DFT results

Hf2Ni2Pt (No. 127) / r2SCAN / mean Bader basin volume (Hf): 12.8 Å³ / mean Bader basin volume (Ni): 14.5 Å³ / mean Bader basin volume (Pt): 22.3 Å³
Ta2PtSe7 (No. 12) / r²SCAN+rVV10 / theoretical band gap: 0.0 eV